Within DFT (r2SCAN), orthorhombic MnSc2PuO8 in Cmmm is found to have an energy above hull of 89 meV/atom, a cohesive energy of 6.03 eV/atom, a density of 6.08 g/cm³ and a formation energy with spin-orbit coupling of -2.970 eV/atom.
Na2RuTeO6 in R3 was studied in DFT (r2SCAN), where its magnetisation equals 0.18 T.
Within r2SCAN+U+rVV10, monoclinic SrVI4 in C2/m is found to have a sizes of spin moments (with spin-orbit coupling, V) of 2.73 μB and a net spin moment (with spin-orbit coupling) of 3.00 μB per formula unit.
Within DFT (r2SCAN), orthorhombic FeNi2 in Cmmm is found to have a density of 8.77 g/cm³, an energy above competing phases of 12 meV/atom, a cohesive energy of 4.75 eV/atom and a states at Fermi level of 0.77 per eV per atom. When FeNi2 (awaruite, Pm-3m) is measured, the density is 8.1 g/cm³ (natural mineral, specific gravity, minor Co, S and SiO2).